| Crystal | Space group | System | Functional | Remark | Substitution energy [eV] |
|---|---|---|---|---|---|
| platinum indium germanide (Pt₅InGe) | P4/mmm | Ag_Pt (12-fold site), 1/20 substitution | MACE-MPA-0 (machine-learned potential) | - | 0.36 |
| Ti2Pd9Al | P4/mmm | Pb substituting for Al, 1 in 4 | DFT-PBEsol | - | 1.55 |
| Mg-Zr-Rh compound MgZrRh | P4/nmm | Ag_Mg, 1/18 substitution | DFT-PBEsol | - | 0.38 |
| L12 TiIr3 | Pm-3m | W substituting for Ir, 1 in 24 | SevenNet-l3i5 (machine-learned potential) | - | 0.80 |
| Rh-Pt-In compound Rh₂PtIn | P4/mmm | Cd_In, 1/8 substitution | DFT-PBEsol | - | 0.83 |
| palladium silicide (Pd₂Si) | P31m | Co_Si (site 2 of 2), 1/9 substitution | DFT (LDA) | doubtful: it includes the strain energy of another functional's geometry | 3.02 |
| Cu2HgSnTe4 | I-42m | Sc substituting for Sn, 1 in 4 | DFT-PBEsol | - | -1.54 |
| Ti-Al compound TiAl | P3m1 | Ta_Ti (site 1 of 5), 1/20 substitution | DFT-HSE06 | - | 0.32 |
| scandium tin oxide (Sc₃SnO) | Pm3̄m | H_O, 1/8 substitution | DFT-PBEsol | - | 4.66 |
| titanium cobalt phosphide (TiCo₆P₄) | P6̄m2 | S_P (6-fold site), 1/12 substitution | DFT-r2SCAN | - | 0.84 |
| LaYSeS | R3m | In substituting for Y, 1 in 7 | DFT-HSE06 | - | 3.35 |
| Ti2Ag | I4/mmm | Al substituting for Ti, 1 in 18 | DFT-r2SCAN | - | -0.56 |
| La-Cu-Al compound La₃Cu₂Al₃ | P2₁/m | Pb_Al (9-fold site), 1/12 substitution | DFT-HSE06 | - | -0.68 |
| anti-CdI2-type Ti₂O | - | Re_Ti, 1/18 substitution | DFT-HSE06 | - | 2.72 |
| AgIn3P2Te2 | P-4m2 | Pb substituting for In (next to 2 P and 2 Te), 1 in 12 | SOGGA | doubtful: it includes the strain energy of another functional's geometry | 1.10 |
| ordered Sc₀.₅Al₀.₅N | Pm | Ga_Al (site 3 of 4), 1/8 substitution | DFT-PBEsol | - | 1.81 |